{"formula": "BaFe2ZrO6", "sg": "P4/mmm, no. 123", "xc": "rigid-ion Morse (force field)", "volume of the unit cell [Å³]": 115.3, "number of formula units Z": 1}
{"formula": "TiAg6Al", "sg": "Pmm2, no. 25", "xc": "DFT (PBEsol)", "volume of the conventional unit cell (8 atoms) [Å³]": 130.0}
{"formula": "Cs2UI6", "sg": "Fm-3m, no. 225", "xc": "DFT (PBEsol)", "unit cell volume (Z = 4) [Å³]": 1619}
{"formula": "Zr5TaIr2", "sg": "P-4m2, no. 115", "xc": "DFT (PBEsol)", "unit-cell volume (Z = 1) [Å³]": 149.5, "volume per atom [Å³]": 18.68}
{"formula": "B2 AgSc", "xc": "DFT-LDA", "cell volume V [Å³]": 37.12, "number of formula units Z": 1}
{"formula": "VWN2", "sg": "P-3m1", "xc": "DFT (PBEsol)", "cell volume [Å³]": 36.80, "number of formula units Z": 1}
{"formula": "SnTe3", "sg": "P4/mmm, no. 123", "xc": "revTPSS", "unit cell volume (4 atoms) [Å³]": 127.1, "volume per atom [Å³]": 31.78}
{"formula": "Pt2NCl", "sg": "P-4m2, no. 115", "xc": "DFT (PBEsol)", "cell volume [Å³]": 60.02, "number of formula units Z": 1}
{"formula": "M'-LuTaO4", "xc": "MACE-MPA-0 (machine-learned potential)", "unit cell volume [Å³]": 151.5, "number of formula units Z": 2}
{"formula": "Lu3RuGa2Zn3", "sg": "P-62m, no. 189", "xc": "DFT (r2SCAN)", "cell volume (9 atoms) [Å³]": 167.0}
{"formula": "TlAgS", "sg": "Pnma, no. 62", "xc": "hybrid DFT (HSE06)", "volume of the unit cell (12 atoms) [Å³]": 302.9, "volume per atom [Å³]": 25.24}
{"formula": "K2AcLaTe4", "sg": "P2/m, no. 10", "xc": "SOGGA", "conventional cell volume (Z = 1) [Å³]": 307.6}
{"formula": "La12AgAu2Zn6Al3", "sg": "C2", "xc": "PET-OMAD-S (machine-learned potential)", "remark": "doubtful: this method may have relaxed the cell to another structure than the given one", "unit cell volume [Å³]": 1220, "number of atoms in the cell": 48}
{"formula": "Hf2TaRu", "sg": "P4/mmm, no. 123", "xc": "rSCAN", "unit cell volume [Å³]": 73.35, "number of atoms in the cell": 4, "volume per atom [Å³]": 18.34}
{"formula": "K5H3F2", "sg": "C2/m, no. 12", "xc": "DFT (r2SCAN)", "unit cell volume [Å³]": 413.5, "number of formula units Z": 2}
{"formula": "KAgF2", "sg": "P63/mmc, no. 194", "xc": "optB88-vdW", "conventional cell volume (Z = 2) [Å³]": 135.2, "volume per atom [Å³]": 16.90}
{"formula": "NaCuO2", "sg": "C2/m", "xc": "DFT (PBE)", "volume of the conventional unit cell [Å³]": 97.64, "number of formula units Z": 2}
{"formula": "GaAlNAs", "sg": "Cc, no. 9", "xc": "DFT (PBEsol)", "volume of the conventional unit cell [Å³]": 252.4, "number of atoms in the cell": 16}
{"formula": "NbWO5", "sg": "C2/m, no. 12", "xc": "r2SCAN+U", "unit cell volume (Z = 4) [Å³]": 387.5, "volume per atom [Å³]": 13.84}
{"formula": "Mg2Sn2GeO8", "sg": "C2, no. 5", "xc": "rigid-ion Morse (force field)", "unit cell volume (Z = 2) [Å³]": 308.0}
{"formula": "CsTaMoO6", "sg": "Ima2, no. 46", "xc": "DFT (r2SCAN)", "cell volume (Z = 4) [Å³]": 569.2, "volume per atom [Å³]": 15.81}
{"formula": "SrBr2", "sg": "P42/mnm, no. 136", "xc": "AM05", "unit cell volume [Å³]": 236.9, "number of atoms in the cell": 6, "volume per atom [Å³]": 39.48}
{"formula": "Ga5N4As", "sg": "Cm", "xc": "DFT (PBE)", "cell volume (Z = 2) [Å³]": 273.2}
{"formula": "ZrTi2NiPd3As4", "sg": "Pm, no. 6", "xc": "DFT (r2SCAN)", "volume of the unit cell [Å³]": 183.0, "number of formula units Z": 1, "volume per atom [Å³]": 16.64}
{"formula": "ScLi4Sn", "sg": "F-43m, no. 216", "xc": "r2SCAN-L", "unit cell volume [Å³]": 426.4, "number of formula units Z": 4, "volume per atom [Å³]": 17.77}
{"formula": "BiAl3O6", "sg": "R3, no. 146", "xc": "DFT (PBE)", "unit cell volume (hexagonal axes) [Å³]": 309.1, "number of atoms in the cell": 30}
{"formula": "MgTa2O6", "sg": "C2/m", "xc": "DFT (PBEsol)", "volume of the unit cell [Å³]": 222.2, "number of atoms in the cell": 18}
{"formula": "WMoS4", "sg": "P-3m1, no. 164", "xc": "rev-vdW-DF2", "conventional cell volume [Å³]": 215.3, "number of atoms in the cell": 12}
{"formula": "Cu3Al", "sg": "Pmmn, no. 59", "xc": "DFT-LDA", "unit cell volume (Z = 2) [Å³]": 92.34}
{"formula": "HgTlN3O6", "sg": "R3", "xc": "hybrid DFT (HSE06)", "cell volume (hexagonal axes, 33 atoms) [Å³]": 503.7}
{"formula": "MgCd3S2Se2", "sg": "Fmm2, no. 42", "xc": "hybrid DFT (HSE06)", "cell volume V [Å³]": 847.3, "number of formula units Z": 4}
{"formula": "Cd4BeSe5", "sg": "I-4, no. 82", "xc": "hybrid DFT (HSE06)", "volume of the unit cell (Z = 2) [Å³]": 520.6}